Simulation summary

Q: What does PBEsol+DMFT give for Mn5Ni (P-62m)?
A: The electronic specific-heat coefficient γ is 29.778 mJ/(mol K²).